Simulation summary

Calculations on 27R-SiC (R3m, rhombohedral) (ε_[1-100] = +1.5%, uniaxial) with DFT (r2SCAN) yield an elastic strain energy of 3.561 meV per atom and a longitudinal stress in uniaxial tension (+) or compression (−) of 7.334 GPa.
Calculations on Ir4V2Ti2ScY (C222, orthorhombic) (-4.5% isotropic strain within the (001) plane) with MACE-MPA-0 (machine-learned potential) (remark: doubtful: it relaxed to a cell whose proportions differ from the given one's by over 8%) yield an elastic strain energy of 45.76 meV per atom and an average in-plane normal stress (+ tensile, − compressive) of -8.717 GPa.
With r²SCAN+D4, we obtain for fluorite CaF2 (ε_[110] = -2%, uniaxial) an elastic strain energy of 1.787 meV per atom and a longitudinal stress in uniaxial tension (+) or compression (−) of -2.145 GPa.
Calculations on CdZnS2 (P3m1) (-1% biaxial strain in the (0001) plane) with Stillinger-Weber (force field) yield an elastic strain energy of 2.163 meV per atom and an average in-plane normal stress (+ tensile, − compressive) of -1.564 GPa.
With DFT (LDA), we obtain for HfO2 (P4_2/nmc, tetragonal) (+5.4% shear, axes [001] and [110]) an elastic strain energy of 3.649 meV per atom and a shear stress σ_s of 2.047 GPa.
Calculations on InYO3 (Pnma, orthorhombic) (+1.5% isotropic strain within the (001) plane) with DFT (r2SCAN) yield an elastic strain energy of 4.864 meV per atom and an average in-plane normal stress (+ tensile, − compressive) of 3.946 GPa.
Calculations on K2Te (Fm-3m) (+1.5% uniaxial strain along [001]) with DFT (LDA) yield an elastic strain energy of 0.394 meV per atom and a longitudinal stress in uniaxial tension (+) or compression (−) of 0.299 GPa.
With rSCAN, we obtain for HfK2H6 (P-62m, hexagonal) (+1% isotropic strain within the (0001) plane) an elastic strain energy of 0.174 meV per atom and an average in-plane normal stress (+ tensile, − compressive) of 0.935 GPa.
With GFN1-xTB (tight binding), we obtain for ZnCu2I4 (I-42m, tetragonal) (ε_[100] = -1%, uniaxial) an elastic strain energy of 0.191 meV per atom and a longitudinal stress in uniaxial tension (+) or compression (−) of -0.185 GPa.
With non-SCC DFTB (tight binding), we obtain for SiO2 (P2_12_12_1, orthorhombic) (+1% isotropic strain within the (001) plane) an elastic strain energy of 0.368 meV per atom and an average in-plane normal stress (+ tensile, − compressive) of 0.442 GPa.
With DFT-PBEsol, we obtain for GeSb2Te4 (R-3m, rhombohedral) (+4.5% isotropic strain within the (0001) plane) (remark: doubtful) an elastic strain energy of 14.91 meV per atom.
Calculations on Ga2In2S3Se (R3m, rhombohedral) (+1% isotropic strain within the (0001) plane) with r²SCAN+D3(BJ)+SOC yield an elastic strain energy of 1.676 meV per atom and an average in-plane normal stress (+ tensile, − compressive) of 1.075 GPa.
Calculations on Sn2CdBeSbAs3 (Cm, monoclinic) (-3.6% equibiaxial strain in (001), other strain components zero) with DFT-PBEsol yield an elastic strain energy of 29.84 meV per atom and an average in-plane normal stress (+ tensile, − compressive) of -5.515 GPa.
Calculations on B3 MgTe (+2.4% axial strain along [110] at fixed cross-section) with DFT (r2SCAN) yield an elastic strain energy of 3.532 meV per atom and a longitudinal stress in uniaxial tension (+) or compression (−) of 1.384 GPa.
Calculations on AlGaSc3N5 (R3m, rhombohedral) (ε_[0001] = +3%, uniaxial) with DFT-PBEsol yield an elastic strain energy of 9.410 meV per atom and a longitudinal stress in uniaxial tension (+) or compression (−) of 7.900 GPa.
With MACE-MPA-0 (machine-learned potential), we obtain for scrutinyite (PbO2) (-2.4% axial strain along [100] at fixed cross-section) an elastic strain energy of 4.129 meV per atom and a longitudinal stress in uniaxial tension (+) or compression (−) of -3.877 GPa.